DFT results

HISS gives arsenopyrite-type iridium pernitride a cell volume V of 106.4 Å³ and a number of atoms in the cell of 12.

DFT-HSE06 gives Hg3PbSeTe3 (#25) a unit cell volume of 293.2 Å³, a number of formula units Z of 1 and a volume per atom of 36.65 Å³.

DFT-r2SCAN predicts that AgScCa2O4 (#123) has a unit cell volume of 129.3 Å³ and a number of formula units Z of 1.

HSE06+D3 predicts that W3S2Se4 (#156) has a volume of the unit cell (9 atoms) of 179.7 Å³.

DFT-r2SCAN gives La4Al3O10 (I4/mmm) a unit-cell volume of 396.1 Å³ and a number of formula units Z of 2.

optB88-vdW gives hexagonal GaInO3 a conventional cell volume (Z = 2) of 118.6 Å³ and a volume per atom of 11.86 Å³.

DFT (LDA) gives Sc2InN3 (#139) a unit cell volume of 136.9 Å³, a number of atoms in the cell of 12 and a volume per atom of 11.41 Å³.

DFT (LDA) gives Ni2Co2AgNb (#44) (remark: doubtful) a volume of the conventional unit cell of 141.9 Å³, a number of atoms in the cell of 12 and a volume per atom of 11.83 Å³.